The (100) face of In4GaNAs4 [I-4] (18.2-Å-thick slab) was studied in DFT-PBEsol, where its calculated energy band gap equals 0.41 eV.
Within DFT (r2SCAN), LaAu2Si2 [I4/mmm] is found to have a vibrational free energy at 50 K of 28 meV/atom, a vibrational free energy at 100 K of 22 meV/atom, a vibrational free energy at 200 K of -2 meV/atom, a vibrational free energy at 298 K of -37 meV/atom, a vibrational free energy at 600 K of -188 meV/atom and a vibrational free energy at 1000 K of -446 meV/atom.
Mn4GaSiC2 [P-6m2] was studied in DFT (r2SCAN), where its Mn–C nearest-neighbor distance equals 1.96 Å, its Mn–Si nearest-neighbor distance equals 2.52 Å and its Mn–Ga nearest-neighbor distance equals 2.64 Å.
Within DFT (r2SCAN), SrNi7Al8 [P4/mmm] is found to have a formation enthalpy of -0.54 eV per atom.